Crystal	Space group	Method	Result
YAu2O4	I4_1/a, tetragonal	r²SCAN	unit cell volume 361.2 Å³; number of formula units Z 4; volume per atom 12.90 Å³
TaMoS2Se2	P-6m2, hexagonal	PBE+D3(BJ)	cell volume 115.4 Å³; number of formula units Z 1; volume per atom 19.24 Å³
Be4ZnTe5	I-4m2	GFN1-xTB (tight binding)	unit cell volume 456.6 Å³; number of atoms in the cell 20; volume per atom 22.83 Å³
PdNi5B2	Immm, orthorhombic	HISS	unit cell volume 159.7 Å³; number of formula units Z 2
ZnO	P63mc	HSE	cell volume 238.7 Å³; number of formula units Z 10
CoPdSb2	P-3m1, trigonal	r²SCAN+rVV10	unit cell volume 73.12 Å³; number of atoms in the cell 4
V3Cu2	I4/mmm	mBEEF	cell volume V (10 atoms) 125.0 Å³; volume per atom 12.50 Å³
CaAg3Zn2	Cmmm, orthorhombic	DFT-LDA	unit cell volume 214.6 Å³; number of atoms in the cell 12
Pb3Si5	Cm, monoclinic	GGA-PBEsol	unit cell volume (Z = 2) 392.7 Å³
YOCl (yttrium oxychloride)	P4/nmm, tetragonal	HSE06+D3	unit-cell volume (Z = 2) 97.26 Å³
Sr2TeS	P4/mmm, tetragonal	GGA-PBEsol	conventional cell volume 127.0 Å³; number of formula units Z 1
Be2SiO4 (beryllium silicate)	I-4, tetragonal	HSE	volume of the conventional unit cell (14 atoms) 119.1 Å³